DFT results

Formula  Space group  Functional  Unit cell volume (12 atoms) [Å³]
PtZnGa  F-43m  DFT (PBE)  214.2